compound & symmetry & method & result \\
\hline
LaNb2Co9 & R-3m & r2SCAN meta-GGA & mean La Bader volume 18.4 Å3; mean Nb Bader volume 14.9 Å3; mean Co Bader volume 12.8 Å3 \\
Fe3(SO4)4·2H2O & P2_1/c & r2SCAN+U & energy above the convex hull 4 meV per atom; density 3.14 g/cm³ \\
SrCu intermetallic & P6_3/mmc & r2SCAN meta-GGA & magnetization M 0.00 μ_B/atom \\
NaCl(110)/BaSiN2(010) stack & - & r2SCAN+rVV10 with HSE06 band edges & valence band lineup (NaCl measured from BaSiN2) -4.09 eV; conduction band lineup (NaCl measured from BaSiN2) -1.54 eV \\